Computed values

Zn3HgSe4 in P-43m by PBE => alloy formation enthalpy from the F-43m parent compounds ZnSe and HgSe 15.89 meV per atom